Computed values

[DFT (r2SCAN)] Y6Al2C in Fm-3m: formation energy per atom = -0.38 eV per atom
[HSE06+SOC] Sr6SnO8 in Fm-3m, electrons: Seebeck coefficient S at T = 600 K and doping concentration 1e+18 cm⁻³ = -466 μV/K, Seebeck coefficient S at T = 600 K and doping concentration 1e+19 cm⁻³ = -271 μV/K, Seebeck coefficient S at T = 600 K and doping concentration 1e+20 cm⁻³ = -105 μV/K
[DFT (r2SCAN)] CoPt2Zn in P4/mmm: modulus of rigidity = 86.5 GPa, negative ratio of transverse to axial strain = 0.32, density = 15.5 g/cm³, bulk modulus B = 210 GPa, universal anisotropy index A^U = 0.51
[DFT (r2SCAN)] PtB in I4/mmm: ε2 at 0.5 eV excluding the intraband (Drude) term = 7.9, ε2 at 0.75 eV excluding the intraband (Drude) term = 9.7, ε2 at 1 eV excluding the intraband (Drude) term = 9.6, ε2 at 1.25 eV excluding the intraband (Drude) term = 9.6, ε2 at 1.5 eV excluding the intraband (Drude) term = 12, ε2 at 2 eV excluding the intraband (Drude) term = 14
[r2SCAN shifted to the HSE06 gap] K2Zn3F8 in C2/m: photon energy hν at the 1 per micron onset of direct absorption = 7.59 eV, calculated absorption onset relative to the band gap = 0.90 eV, photon energy hν at the 10 per micron onset of direct absorption = 8.54 eV, direct-transition absorption coefficient α(589 nm) = 0.00 per μm, theoretical maximum power conversion efficiency of a 0.5 μm thick solar cell from direct absorption = 0.0 %
[r2SCAN shifted to the HSE06 gap] Na3DyEr2S6 in C2/m: long-wavelength refractive index = 2.21, optical dielectric constant = 4.88, n(589 nm) = 2.31, birefringence in the long-wavelength limit = 0.112, birefringence at 589 nm = 0.139, Abbe's number = 16
[r2SCAN+rVV10] MgAl2TeSe3 in P1: vibrational Helmholtz energy A_vib at 50 K = 36 meV per atom, vibrational Helmholtz energy A_vib at 100 K = 32 meV per atom, vibrational Helmholtz energy A_vib at 200 K = 13 meV per atom, vibrational Helmholtz energy A_vib at 298 K = -17 meV per atom, vibrational Helmholtz energy A_vib at 600 K = -148 meV per atom, vibrational Helmholtz energy A_vib at 1000 K = -380 meV per atom
[DFT (r2SCAN)] Sr2ZnTeO6 in P21/c: mean atomic volume = 12.6 Å3/atom
[DFT (r2SCAN)] PaP2 (protactinium diphosphide) in P4/nmm: DOS at the Fermi level = 0.55 per eV per atom
[r2SCAN+rVV10] C16Cl6F4 in P21/c: formation energy per atom = -0.31 eV per atom
[DFT (r2SCAN)] rhombohedral nickel subselenide: Re(ε) at 633 nm = -8.5, imaginary part of the relative permittivity at 633 nm = 16
[DFT-PBEsol] CaB2SiO6 in R-3: frequency of the lowest Γ-point optical mode (negative values denote imaginary frequencies) = 191.8 cm^-1, ⟨ε∞⟩ = 3.178, direction-averaged lattice contribution to the thermal conductivity at 300 K = 14.15 W/(m K), lattice thermal conductivity κ⊥ (normal to c) at 300 K = 16.96 W/(m K), c-axis lattice thermal conductivity at 300 K = 8.533 W/(m K), κl,avg (300 K, no isotope scattering) = 14.36 W/(m K)